Computed values

| Crystal | Space group | Method | Remark | Result |
|---|---|---|---|---|
| RuAl3 | P4/mmm | DFT-PBEsol | - | unit cell volume (Z = 1) 56.30 Å³ |
| WRu$_3$ | Pm$\bar{3}$m | rev-vdW-DF2 | - | unit cell volume (4 atoms) 56.29 Å³ |
| Tl3VO4 | Imm2 | MACE-MPA-0 (machine-learned potential) | - | unit cell volume (16 atoms) 353.5 Å³ |
| Cs2CaS2 | Ibam | r2SCAN+D3(BJ)-ATM | - | unit cell volume 747.9 Å³; number of atoms in the cell 20 |
| Ba$_2$SnBi$_2$ | Ibam | SevenNet-l3i5 (machine-learned potential) | doubtful: it relaxed to a cell whose proportions differ from the given one's by over 8% | unit cell volume (Z = 4) 873.1 Å³ |
| Sn$_4$As$_7$N | R3 | DFT-PBEsol | - | unit cell volume (hexagonal axes, 36 atoms) 802.5 Å³; volume per atom 22.29 Å³ |
| TiCu$_7$ | P$\bar{6}$m2 | DFT-PBEsol | - | unit cell volume (Z = 1) 95.84 Å³; volume per atom 11.98 Å³ |
| magnesium silicon nitride | Ima2 | DFT-PBE | - | unit cell volume 191.6 Å³; number of atoms in the cell 16 |
| NbNiSi | Pnma | DFT (r2SCAN) | - | unit cell volume 160.7 Å³; number of formula units Z 4 |
| SrZnH4 | Cmc21 | DFT (r2SCAN) | - | unit cell volume 275.3 Å³; number of formula units Z 4; volume per atom 11.47 Å³ |
| MgZrTa$_2$O$_8$ | P2 | DFT (r2SCAN) | - | unit cell volume (Z = 1) 139.5 Å³ |
| In$_4$P$_3$As | R3m | GFN1-xTB (tight binding) | - | unit cell volume (hexagonal axes) 646.2 Å³; number of formula units Z 3; volume per atom 26.92 Å³ |
| Ta4NbN5 | Amm2 | DFT-PBE | - | unit cell volume 218.8 Å³; number of formula units Z 2 |
| Sn5S2Se2Te | R3m | SevenNet-0 (machine-learned potential) | - | unit cell volume (hexagonal axes) 846.2 Å³; number of atoms in the cell 30; volume per atom 28.21 Å³ |
| ZrPd$_2$Mg | P6$_3$/mmc | DFT-PBEsol | - | unit cell volume (Z = 2) 140.2 Å³; volume per atom 17.52 Å³ |
| barium metaniobate | C2/m | DFT-PBEsol | - | unit cell volume (Z = 2) 278.2 Å³ |
| LaNiO$_6$Br | P312 | DFT (r2SCAN) | not the ground state; doubtful: two programs disagree under PBEsol | unit cell volume (Z = 1) 113.9 Å³ |
| TiAl2 | P2/m | GAM | - | unit cell volume 94.05 Å³; number of formula units Z 2 |
| Y$_2$TlP$_3$ | P$\bar{6}$m2 | DFT-PBEsol | - | unit cell volume 135.8 Å³; number of atoms in the cell 6 |
| antiperovskite Ca$_3$SnO | Pm$\bar{3}$m | DFT-PBEsol | - | unit cell volume 109.2 Å³; number of formula units Z 1 |
| Fr2AsCl5 | I4mm | DFT (r2SCAN) | - | unit cell volume 590.8 Å³; number of formula units Z 2 |
| SrAgBi | F$\bar{4}$3m | AM05 | - | unit cell volume 360.0 Å³; number of formula units Z 4 |
| CaLaAgIn | F-43m | DFT (r2SCAN) | - | unit cell volume 452.6 Å³; number of formula units Z 4 |
| ZrSn$_3$O$_8$ | P$\bar{4}$m2 | rigid-ion Morse (force field) | - | unit cell volume (Z = 1) 162.2 Å³; volume per atom 13.51 Å³ |
| ordered Hf$_{0.75}$Zr$_{0.25}$O$_2$ | C2/c | SevenNet-l3i5 (machine-learned potential) | - | unit cell volume 546.5 Å³; number of atoms in the cell 48; volume per atom 11.38 Å³ |
| beta-beryllium iodide | - | vdW-DF-cx | - | unit cell volume 3129 Å³; number of atoms in the cell 96 |
| LaFeC | P4/nmm | DFT-PBEsol | - | unit cell volume 99.50 Å³; number of atoms in the cell 6; volume per atom 16.58 Å³ |
| Ta$_3$SbN$_4$O$_4$ | Cm | DFT (r2SCAN) | - | unit cell volume (Z = 2) 325.8 Å³ |
| silicon disulfide | I4/mcm | r2SCAN+D3 | - | unit cell volume (12 atoms) 313.3 Å³ |
| Heusler TiCo2Al | Fm-3m | DFT-PBEsol | - | unit cell volume (Z = 4) 190.9 Å³ |
| Ga$_2$AlSb$_3$ | I$\bar{4}$m2 | PET-OMat-S+D3(BJ) (machine-learned potential) | - | unit cell volume (12 atoms) 347.1 Å³ |
| Cu$_2$PbSnSeTe$_3$ | Ama2 | DFT (r2SCAN) | - | unit cell volume (Z = 4) 988.2 Å³ |